Rb2Li2TiTe4 in P42/mcm, gap: HSE06, wavelength: 589, thickness: 500 by r2SCAN+rVV10 with independent particles and HSE06's gap -> electronic permittivity by independent particles 5.38
Mg3AsP in R-3 by r2SCAN+rVV10 with independent particles and r2SCAN+rVV10's gap -> electronic permittivity by independent particles 8.24, spread of the onset of absorption between polarisations 0.01 eV
Sb2SiS2F6 in C2 by r2SCAN+rVV10 with independent particles and HSE06's gap -> electronic permittivity by independent particles 3.90, Abbe number 17.0, spread of the onset of absorption between polarisations 0.61 eV, limiting solar efficiency of a film 500 nm thick 1.9 %, absorption coefficient at 589 nm 0.00 per μm
TeBr2Cl2 in C2/c by r2SCAN+rVV10 with independent particles and HSE06's gap -> electronic permittivity by independent particles 4.84, Abbe number 10.9, spread of the onset of absorption between polarisations 0.05 eV, absorption coefficient at 589 nm 0.00 per μm
PtBr2F2 in Cmmm by r2SCAN+rVV10 with independent particles and HSE06's gap -> electronic permittivity by independent particles 5.81, spread of the onset of absorption between polarisations 0.40 eV, limiting solar efficiency of a film 500 nm thick 12.1 %, absorption coefficient at 589 nm 0.63 per μm
α-GeTe in R3m by r2SCAN with independent particles and optB86b-vdW's gap -> electronic permittivity by independent particles 40.12, spread of the onset of absorption between polarisations 0.16 eV; vs measured: electronic permittivity 36 (295 K)
paraelectric SbSI by an independent-particle absorption spectrum (r2SCAN+D4, shifted to HSE06's gap) -> electronic permittivity by independent particles 9.18, long-wave birefringence by independent particles 0.638, long-wave refractive index by independent particles 3.03, computed height of the onset of absorption above the band gap 0.16 eV; vs measured: SbSI (phase not stated): electronic permittivity 10 (along c, 295 K), refractive index 3.2 (single crystal, middle principal value, typical value)
CaHgO2 in R-3m by an independent-particle absorption spectrum (r2SCAN+rVV10, shifted to HSE06's gap) -> electronic permittivity by independent particles 4.06, Abbe number 23.3, spread of the onset of absorption between polarisations 0.00 eV, computed height of the onset of absorption above the band gap 0.66 eV
SbCl4F in I-4 by r2SCAN+rVV10 with independent particles and HSE06's gap -> electronic permittivity by independent particles 3.14, Abbe number 17.5, spread of the onset of absorption between polarisations 0.08 eV, limiting solar efficiency of a film 500 nm thick 4.1 %, absorption coefficient at 589 nm 0.00 per μm
YAgS2 in Pnma by r2SCAN with independent particles and HSE06's gap -> electronic permittivity by independent particles 6.05, Abbe number 12.6, spread of the onset of absorption between polarisations 0.34 eV, limiting solar efficiency of a film 500 nm thick 2.3 %, absorption coefficient at 589 nm 0.00 per μm
K2SnO2 in P212121 by r2SCAN+rVV10 with independent particles and HSE06's gap -> electronic permittivity by independent particles 3.65, Abbe number 10.6, spread of the onset of absorption between polarisations 0.25 eV, limiting solar efficiency of a film 500 nm thick 2.8 %, absorption coefficient at 589 nm 0.00 per μm
SnWO4 in C2/c by r2SCAN+rVV10 with independent particles and HSE06's gap -> electronic permittivity by independent particles 5.48, Abbe number 11.2, spread of the onset of absorption between polarisations 0.41 eV, limiting solar efficiency of a film 500 nm thick 2.5 %, absorption coefficient at 589 nm 0.00 per μm
KBaSiP2 in Fmmm, gap: HSE06, wavelength: 589, thickness: 50 by r2SCAN with independent particles and HSE06's gap -> electronic permittivity by independent particles 8.23
Nb2Ni3S8 in Pbam by an independent-particle absorption spectrum (r2SCAN, shifted to HSE06's gap) -> electronic permittivity by independent particles 13.66, long-wave birefringence by independent particles 0.221, long-wave refractive index by independent particles 3.70, spread of the onset of absorption between polarisations 0.14 eV, computed height of the onset of absorption above the band gap 0.24 eV
wurtzite ZnO in P63mc by r2SCAN with independent particles and HSE06's gap -> electronic permittivity by independent particles 3.77, spread of the onset of absorption between polarisations 0.09 eV, limiting solar efficiency of a film 500 nm thick 11.5 %, absorption coefficient at 589 nm 0.00 per μm; vs measured: electronic permittivity 3.7
SrCd2O3 in R3m by r2SCAN with independent particles and r2SCAN's gap -> electronic permittivity by independent particles 4.82, spread of the onset of absorption between polarisations 0.11 eV
Ag3B6O10I in R3m, gap: HSE06, wavelength: 532, thickness: 500 by r2SCAN with independent particles and HSE06's gap -> electronic permittivity by independent particles 3.43